DFT (r2SCAN) predicts that Ga₂IrLaRu [I4̄m2] has a principal EFG component Vzz at the La site of -16.1 ×10²¹ V/m², a La quadrupolar asymmetry parameter ηQ of 0.00, an absolute value of the nuclear quadrupole coupling constant of lanthanum of 80.4 MHz, a highest La NQR frequency of 17.2 MHz, a principal EFG component Vzz at the Ru site of 8.83 ×10²¹ V/m² and a Ru quadrupolar asymmetry parameter ηQ of 0.00.
r2SCAN+rVV10 predicts that BiBr₆LiTl₂ [P2₁/c] has a principal EFG component Vzz at the Li site of 0.013 ×10²¹ V/m², a Li quadrupolar asymmetry parameter ηQ of 0.96, an absolute value of the nuclear quadrupole coupling constant of lithium of 0.013 MHz, a highest Li NQR frequency of 0.007 MHz, a principal EFG component Vzz at the Tl site of -3.71 ×10²¹ V/m² and a Tl quadrupolar asymmetry parameter ηQ of 0.18.
DFT (r2SCAN) predicts that CaMg2Ge [P4/nmm] has a principal EFG component Vzz at the Ca site of 1.68 ×10²¹ V/m², a Ca quadrupolar asymmetry parameter ηQ of 0.00, an absolute value of the nuclear quadrupole coupling constant of calcium of 1.66 MHz, a highest Ca NQR frequency of 0.355 MHz, a principal EFG component Vzz at the Ge site of 6.73 ×10²¹ V/m² and a Ge quadrupolar asymmetry parameter ηQ of 0.00.
DFT (r2SCAN) gives CuGe₂IrY [I4̄m2] a principal EFG component Vzz at the Ge site of -5.94 ×10²¹ V/m², a Ge quadrupolar asymmetry parameter ηQ of 0.58, an absolute value of the nuclear quadrupole coupling constant of germanium of 28.2 MHz and a highest Ge NQR frequency of 4.56 MHz.
DFT (r2SCAN) predicts that AlFe₄W [F4̄3m] has a principal EFG component Vzz at the W site of 0.00 ×10²¹ V/m², a principal EFG component Vzz at the Fe site of -8.63 ×10²¹ V/m², a Fe quadrupolar asymmetry parameter ηQ of 0.00 and a principal EFG component Vzz at the Al site of 0.00 ×10²¹ V/m².
r2SCAN+rVV10 predicts that CeI₂Se₂ [C2/m] has a principal EFG component Vzz at the I site of -12.9 ×10²¹ V/m², an I quadrupolar asymmetry parameter ηQ of 0.76, an absolute value of the nuclear quadrupole coupling constant of iodine of 215 MHz and a highest I NQR frequency of 59.1 MHz.
DFT (r2SCAN) gives NaGaSiO4 [P63] a principal EFG component Vzz at the Ga site of -1.34 ×10²¹ V/m², a Ga quadrupolar asymmetry parameter ηQ of 0.28, an absolute value of the nuclear quadrupole coupling constant of gallium of 5.53 MHz, a highest Ga NQR frequency of 2.80 MHz, a principal EFG component Vzz at the Si site of 0.39 ×10²¹ V/m² and a Si quadrupolar asymmetry parameter ηQ of 0.38.
r2SCAN+rVV10 predicts that C₁₀H₁₀CoN₁₂O₂ [P2₁/c] has a principal EFG component Vzz at the Co site of -17.0 ×10²¹ V/m², a Co quadrupolar asymmetry parameter ηQ of 0.31, an absolute value of the nuclear quadrupole coupling constant of cobalt of 172 MHz, a highest Co NQR frequency of 36.5 MHz, a principal EFG component Vzz at the O site of -12.2 ×10²¹ V/m² and an O quadrupolar asymmetry parameter ηQ of 0.73.
r2SCAN+rVV10 predicts that AsGeMnO [P4/nmm] has a principal EFG component Vzz at the O site of -0.01 ×10²¹ V/m².
DFT (r2SCAN) predicts that La8Zn [I4/mmm] has a principal EFG component Vzz at the Zn site of 1.27 ×10²¹ V/m², a Zn quadrupolar asymmetry parameter ηQ of 0.00, an absolute value of the nuclear quadrupole coupling constant of zinc of 3.75 MHz and a highest Zn NQR frequency of 1.12 MHz.
DFT (r2SCAN) gives N₆Sr₃Th₂U [C2/m] a principal EFG component Vzz at the Th site of 47.6 ×10²¹ V/m², a Th quadrupolar asymmetry parameter ηQ of 0.01, an absolute value of the nuclear quadrupole coupling constant of thorium of 3577 MHz and a highest Th NQR frequency of 1073 MHz.
DFT (r2SCAN) gives H₄KLiZn [P6₃] a principal EFG component Vzz at the K site of -0.91 ×10²¹ V/m², a K quadrupolar asymmetry parameter ηQ of 0.00, an absolute value of the nuclear quadrupole coupling constant of potassium of 1.33 MHz, a highest K NQR frequency of 0.666 MHz, a principal EFG component Vzz at the Li site of 0.065 ×10²¹ V/m² and a Li quadrupolar asymmetry parameter ηQ of 0.00.